Computed values

Formula; Space group; Theory; Mean atomic volume [A^3/atom]
Rb2UTiO6; Amm2, orthorhombic; r²SCAN; 14.9
LiCo2P2; I4/mmm; r²SCAN; 12.2
Ca3V2O8; C2/m, monoclinic; r²SCAN; 12.9
Li2FeO3; Cc, monoclinic; r²SCAN+U; 8.4